Computed values

Crystal, Space group, Functional, Result
rock-salt NaF, Fm-3m, PBEsol, conventional cell volume (Z = 4) 99.12 Å³
SnCd4SiO8, C2/m, SevenNet-0 (machine-learned potential), conventional cell volume 378.8 Å³; number of formula units Z 2
In4NAs2Sb, R3m, r²SCAN, "conventional cell volume (hexagonal axes, Z = 3) 637.8 Å³"
WO2Cl2, Cc, r²SCAN+rVV10, volume of the conventional unit cell (20 atoms) 412.2 Å³
Ir3Co3Mo2, Amm2, r²SCAN, unit cell volume 211.5 Å³; number of formula units Z 2
NiRhSb, P4/nmm, r²SCAN, volume of the conventional unit cell 91.65 Å³; number of atoms in the cell 6; volume per atom 15.28 Å³
Zn2TeSe, I-42d, HSE06, unit cell volume 414.6 Å³; number of formula units Z 4
Mo2Ca2Sr3BaO12, R3m, r²SCAN, cell volume V (hexagonal axes) 855.6 Å³; number of formula units Z 3
BaAl2TiO6, P4/mmm, PBE, unit cell volume (Z = 1) 105.5 Å³
NaAg4CrO4, Pmmn, PBE+U, unit cell volume 302.4 Å³; number of atoms in the cell 20
C2H12FeN10O6, P-1, r²SCAN+rVV10, unit cell volume 277.4 Å³; number of atoms in the cell 31
AsSI, Pnma, vdW-DF-cx, unit cell volume (12 atoms) 309.7 Å³; volume per atom 25.80 Å³
PdMg6, Cmcm, r²SCAN, cell volume V 575.7 Å³; number of atoms in the cell 28; volume per atom 20.56 Å³
Ge2SiS6, C2/c, r²SCAN+rVV10, cell volume V 832.0 Å³; number of atoms in the cell 36
CoPtHf4, P4/mmm, HSE06, cell volume V 114.1 Å³; number of formula units Z 1
CuFe2O4, Cm, r²SCAN, unit cell volume 584.6 Å³; number of formula units Z 8; volume per atom 10.44 Å³